| Formula | Space group | System | Method | Remark | Result |
|---|---|---|---|---|---|
| baddeleyite-type hafnium dioxide | - | Al(Hf)–Si(Hf) center | PBE0 | the host may rearrange around Al_Hf–Si_Hf(+1) | binding energy of the complex for Al(Hf) (q = 0) + Si(Hf) (q = +1) → (Al(Hf)–Si(Hf)) (q = +1) (isolated defects minus complex) 0.89 eV |
| hexagonal Ti2GaC(10-10)/rhombohedral GeTe(11-20) interface | - | - | r²SCAN+rVV10 | - | smallest cross-interface atomic separation 2.01 Å; interface dipole -0.57 eV |
| Bi3Ti3O11 | P2/c | - | r2SCAN | - | net spin moment 0.00 Bohr magnetons per atom |
| ordered K0.25Rb0.75AgSe | I4mm, no. 107 | +5.4% shear deformation between [001] and [110] | HSE06 | without LO-TO splitting | ω_max(Γ) 138 cm⁻¹ |